| Formula | Space group | Theory | Mass enhancement m*/m from DFT+DMFT | Instantaneous local moment (DFT+DMFT) [μB] | PM-state E_gap (DMFT) [eV] |
|---|---|---|---|---|---|
| barium tantalum oxide (Ba4Ta4O11) | P4/mmm, No. 123 | r²SCAN+DMFT at 600 K, paramagnetic | 1.19 | 1.512 | 0.0 |